NiTiIrO6 in P312 | r2SCAN+U | total magnetic moment per formula unit 0.00 μ_B
rhombohedral Li3Zr3N5 in R3m, #160 | r²SCAN | total magnetic moment per formula unit 0.00 μ_B
monoclinic Ta8Nb8InSe6S in Cm, #8 | r2SCAN+rVV10 | total magnetic moment per formula unit 0.00 μ_B
Mn8CN in Fm-3m | LDA (remark: another spin order may be lower) | total magnetic moment per formula unit 21.81 μ_B
tetragonal LaC2 in I4/mmm | r²SCAN | total magnetic moment per formula unit 0.00 μ_B
SrFe2O4 in P21/c | r²SCAN | total magnetic moment per formula unit 0.00 μ_B
cubic CrFe4Pd in F-43m, #216 | mBEEF | total magnetic moment per formula unit 15.40 μ_B
half-Heusler DyPtSb | PBEsol+U+SOC (remark: other calculations of this phase find no net moment) | total magnetic moment per formula unit 4.92 μ_B